First-principles data

Compound	Space group	Functional	Result
BaMgSi	P4/nmm, tetragonal	DFT (r2SCAN)	unit cell volume 169.9 Å³; number of formula units Z 2
YScAlN₃	P2/m, monoclinic	DFT-LDA	unit cell volume 132.3 Å³; number of formula units Z 2
LaAsO₄	I4₁/amd, tetragonal	MACE-MPA-0+D3(BJ) (machine-learned potential)	unit cell volume (24 atoms) 362.8 Å³
W2Ir3Co3	Pm	DFT (PBEsol)	unit cell volume (Z = 1) 103.1 Å³; volume per atom 12.89 Å³
AgPtCu	P4/nmm	hybrid DFT (HSE06)	unit cell volume 88.76 Å³; number of atoms in the cell 6; volume per atom 14.79 Å³
Ra3Ta4O12	Im-3m	DFT (r2SCAN)	unit cell volume (Z = 2) 543.4 Å³; volume per atom 14.30 Å³
K₂VO₃	Cmcm, orthorhombic	r2SCAN+U	unit cell volume (24 atoms) 369.6 Å³; volume per atom 15.40 Å³
Y₄AgIn	P4/mmm, tetragonal	DFT (r2SCAN)	unit cell volume (Z = 1) 169.3 Å³
PbGe5Si2	Pmm2	DFT (r2SCAN)	unit cell volume (8 atoms) 191.8 Å³
AlPO₄	P6₃mc, hexagonal	DFT (PBE)	unit cell volume (Z = 2) 214.7 Å³
Li₅AmO₅	C2/m, monoclinic	DFT (r2SCAN)	unit cell volume 237.2 Å³; number of formula units Z 2
ZnSiSb₂	R3m, rhombohedral	PBE+D3(BJ)	unit cell volume (hexagonal axes, Z = 3) 329.1 Å³; volume per atom 27.42 Å³
Ta₂RuAu	P4/mmm, tetragonal	DFT (r2SCAN)	unit cell volume (16 atoms) 268.0 Å³; volume per atom 16.75 Å³
Ag₅Sb	P6̄2m, hexagonal	DFT (r2SCAN)	unit cell volume 111.8 Å³; number of formula units Z 1
In₂Ga₅N₄As₃	Cm, monoclinic	hybrid DFT (HSE06)	unit cell volume 467.5 Å³; number of formula units Z 2
TiV₄Pt₃	Cmmm, orthorhombic	DFT (PBEsol)	unit cell volume (16 atoms) 224.8 Å³
Pt₂PbTe	Pmmn, orthorhombic	DFT (r2SCAN)	unit cell volume 176.6 Å³; number of formula units Z 2
SnGeSi2O8	C2	DFT (PBE)	unit cell volume 389.6 Å³; number of atoms in the cell 24
Ag2GeMoO6	R3	DFT (r2SCAN)	unit cell volume (hexagonal axes, 30 atoms) 375.9 Å³
Hf₃TiO₂N₄	Ibca, orthorhombic	hybrid DFT (HSE06)	unit cell volume (80 atoms) 966.4 Å³; volume per atom 12.08 Å³
GaAl₅P₃As₃	Cm, monoclinic	GFN1-xTB (tight binding)	unit cell volume 521.4 Å³; number of formula units Z 2
Ti₂GeSi₃	C2, monoclinic	MACE-MPA-0 (machine-learned potential)	unit cell volume (12 atoms) 174.3 Å³; volume per atom 14.53 Å³
La₂B₃C	Imm2, orthorhombic	DFT (PBEsol)	unit cell volume 149.2 Å³; number of formula units Z 2
MnNiP	P6̄2m, hexagonal	DFT (PBE)	unit cell volume (9 atoms) 103.5 Å³
LiLu₂TaO₆	P2₁/c, monoclinic	DFT (PBEsol)	unit cell volume 229.6 Å³; number of formula units Z 2; volume per atom 11.48 Å³
Co₂IrAl	Immm, orthorhombic	PET-OMat-S (machine-learned potential)	unit cell volume (8 atoms) 100.6 Å³
ScIn₂Cu₃O₆	C2/m, monoclinic	DFT (PBEsol)	unit cell volume (24 atoms) 321.1 Å³; volume per atom 13.38 Å³
Y₃CuZn₃Si₂	P6̄2m, hexagonal	PET-OMat-S (machine-learned potential)	unit cell volume 170.4 Å³; number of formula units Z 1; volume per atom 18.93 Å³
ZrVC₂	P4/mmm, tetragonal	DFT (PBE)	unit cell volume (Z = 1) 44.58 Å³; volume per atom 11.14 Å³
KPrI₆	P2/m, monoclinic	r2SCAN+rVV10	unit cell volume 360.2 Å³; number of atoms in the cell 8; volume per atom 45.02 Å³
AuZr4S8	F-43m	DFT (r2SCAN)	unit cell volume 1189 Å³; number of formula units Z 4
CaPdIn	P6̄2m, hexagonal	DFT (r2SCAN)	unit cell volume 202.8 Å³; number of atoms in the cell 9